Formula	Symmetry	System	Theory	Result
Zn0.75Mg0.25GeP2	I-42d	random alloy	HSE06	gaps to the conduction edge at other points (zone-boundary point k = (0.5, 0.5, 0)) 2.11 eV
CuAlTe1.5S0.5	#122	random alloy	HSE06	gaps to the conduction edge at other points (near k = (0.06, 0, 1)) 2.33 eV; gaps to the conduction edge at other points (zone-boundary point k = (0.5, 0.5, 0)) 2.62 eV